{"compound": "Mn2GeTaSe6", "space_group": "Pm", "method": "r2SCAN+rVV10", "conventional cell volume (Z = 8) [Å³]": 1798}
{"compound": "tetragonal silver(I,III) oxide", "space_group": "P4/mbm, No. 127", "method": "r2SCAN meta-GGA", "volume of the conventional unit cell [Å³]": 109.7, "number of formula units Z": 4}